{"compound": "Ra2ScO3F", "space_group": "I4mm", "method": "r2SCAN meta-GGA", "root mean square atomic displacement (F, ∥ c, 298 K) [Å]": 0.104, "rms displacement of F perpendicular to c at 298 K [Å]": 0.130}
{"compound": "Sc2AlVO6", "space_group": "R3", "method": "r2SCAN+U", "root mean square atomic displacement (Sc, ∥ c, 298 K) [Å]": 0.070, "rms displacement of Sc perpendicular to c at 298 K [Å]": 0.064, "root mean square atomic displacement (Al, ∥ c, 298 K) [Å]": 0.065, "rms displacement of Al perpendicular to c at 298 K [Å]": 0.062, "root mean square atomic displacement (V, ∥ c, 298 K) [Å]": 0.062, "rms displacement of V perpendicular to c at 298 K [Å]": 0.058}